At the r²SCAN level, NaTm(SO4)2 [P2_1/m, #11] shows a bulk-to-shear modulus ratio of 1.74, a vl of 4.18 km s⁻¹, a speed of sound (transverse waves) of 2.38 km s⁻¹, a Debye-averaged speed of sound of 2.65 km s⁻¹, a ΘD of 340 K and a minimum lattice thermal conductivity κ_min of 0.93 W m-1 K-1.